Simulation summary

We ran r²SCAN+rVV10 on monoclinic MoBi16Sb15Te48 (Cm, #8) and found that its unit-cell volume is 5410 Å³ and its number of atoms in the cell is 160.
We ran r²SCAN on tetragonal calcium holmium nickel boride CaHo3Ni4B16 (P4/nmm, #129) and found that its unit-cell volume (48 atoms) is 477.1 Å³.
We ran rev-vdW-DF2 on monoclinic GaIn2TeSe2 (Cm, #8) and found that its unit-cell volume (Z = 4) is 724.9 Å³ and its volume per atom is 30.20 Å³.
We ran GGA-PBEsol on trigonal GaSiO3 (P-31m, #162) and found that its unit-cell volume (10 atoms) is 115.0 Å³.
When monoclinic Sn2SrSbAs (C2/m, #12) is calculated with HSE, the unit-cell volume (20 atoms) is 606.6 Å³.
When In2SnSe (Amm2) is calculated with r²SCAN, the unit-cell volume is 1081 Å³, the number of atoms in the cell is 32 and the volume per atom is 33.77 Å³.
We ran DFT-LDA on NaBaYWO6 (F-43m) and found that its unit-cell volume (Z = 4) is 553.8 Å³ and its volume per atom is 13.85 Å³.
When rhombohedral Zr-Nb compound ZrNb6 (R-3m, #166) is calculated with r²SCAN, the unit-cell volume (hexagonal axes) is 391.4 Å³ and the number of atoms in the cell is 21.